Simulation summary

Co₂F₃ (space group #167), start: HSE06 / spin-polarised G0W0@HSE06 (with PBEsol+U's spin-orbit coupling added) / QP band gap Eg (G0W0/HSE06, with SOC) 3.12 eV / energy separation between spin-up and spin-down conduction band minima from one-shot GW on HSE06 with spin-orbit interaction 0.00 eV / onset of unoccupied d states measured from EC (G0W0+SOC, HSE06 starting point) 1.50 eV